Computed values

- Pd9AuZn2 [P4/mmm]: r2SCAN unscreened Drude plasma energy 4.92 eV, lowest principal unscreened plasma frequency 4.65 eV, −Re(ε)/Im(ε) at a wavelength of 633 nm 0.65, solar absorptance of an opaque sample 29 %, visible light transmittance of a 10 nm film 26 %, width of the hyperbolic frequency range 0.00 eV